Calculated properties

Q: What does MACE-MPA-0 (machine-learned potential) give for LuCo2Ge2 in I4/mmm (+1.5% [001] uniaxial strain)?
A: The energy relative to the unstrained cell is 1.292 meV/atom and the uniaxial stress, positive in tension is 1.741 GPa.

Q: What does PBEsol give for Ni5AuIn2 in I4/mmm (lattice fixed to that of CoNi5In2)?
A: The transverse speed of sound in a polycrystal is 2.623 km/s and the elastic Debye temperature is 377.9 K.

Q: What does r2SCAN+U give for Ba4Mn3ZrO12 in R-3m (at 600 K)?
A: The cubic forces at classical thermal displacements percent of harmonic is 20, the four phonon percent of heat carrying phonons scattering is 13 and the tunnelling percent of conductivity is 19.

Q: What does r2SCAN give for Si(SeO3)2 in P2_1/c?
A: The elastic constant (C44) is 68.9 GPa, the elastic constant (C55) is 52.2 GPa, the elastic constant (C66) is 30.5 GPa, the elastic constant (C15) is 10.8 GPa, the elastic constant (C25) is 3.8 GPa and the elastic constant (C35) is 3.7 GPa.